DFT results

compound & symmetry & case & theory & remark & result \\
\hline
monoclinic RuRh$_{2}$Pt$_{3}$ & P2$_{1}$/m, No. 11 & - & hybrid DFT (HSE06) & - & calculated E$_{g}$ 0.00 eV \\
CaSn$_{0.25}$Zr$_{0.75}$O$_{3}$ & Pnma, No. 62 & random mixed crystal & DFT (r2SCAN) & - & mixing energy per atom (ΔE$_{mix}$) -2.5 meV/atom; alloy interaction parameter -0.067 eV per shared site; mass per unit volume 4.84 g/cm³; excess volume relative to Vegard's law 0.1 % \\
zinc-blende HgS & - & phosphorus-on-sulfur substitution, at the defect's most favorable μ limit & r2SCAN+rVV10 with HSE06 band edges & further charges may be stable & E$_{f}$(q = +2, E$_{F}$ = E$_{VBM}$) 0.89 eV; E$_{f}$(q = +1, E$_{F}$ = E$_{VBM}$) 1.07 eV; E$_{f}$(q = -1, E$_{F}$ = E$_{VBM}$) 1.67 eV \\
K3BiO3 & I-43m & - & DFT (r2SCAN) & - & Fröhlich coupling constant α for electrons 5.08; conduction-band polaron binding energy 203 meV; electron polaron effective mass 7.9 m_e; effective LO phonon energy ħω_LO 37 meV \\
orthorhombic Y$_{4}$Co$_{3}$Ge$_{8}$ & Pmm2, No. 25 & - & DFT (r2SCAN) & - & yttrium 4d density of states at the Fermi energy per eV per yttrium atom 0.48; cobalt 3d density of states at the Fermi energy per eV per cobalt atom 0.88; germanium 4s density of states at the Fermi energy per eV per germanium atom 0.038; germanium 4p density of states at the Fermi energy per eV per germanium atom 0.25 \\
orthorhombic ZnHg$_{3}$S$_{3}$Te & Pmn2$_{1}$, No. 31 & - & Stillinger-Weber (force field) & - & lowest zone-center optical phonon frequency (negative if imaginary) 48.06 cm⁻¹ \\
tetragonal LiCd$_{2}$AlSe$_{4}$ & I$\bar{4}$, No. 82 & at 8 GPa & r2SCAN+D4 & - & relative permittivity ε$_{r}$ (electronic contribution, averaged over directions) 5.539; orientationally averaged refractive index in the long-wavelength limit 2.353; n$_{e}$ − n$_{o}$ -0.043 \\
ThCu4Al8 & I4/mmm & - & DFT (r2SCAN) & - & Bader partial charge averaged over Th sites 1.28 e; Bader partial charge averaged over Cu sites -1.26 e; Bader partial charge averaged over Al sites 0.47 e \\